## rubidium tetrabromoaurate (RbAuBr4) (P21/c)
PBEsol results
unit cell volume: 398.5 Å³
number of atoms in the cell: 12
volume per atom: 33.21 Å³

## VCuSi2 (P4/nmm)
r²SCAN results
unit cell volume: 100.2 Å³
number of atoms in the cell: 8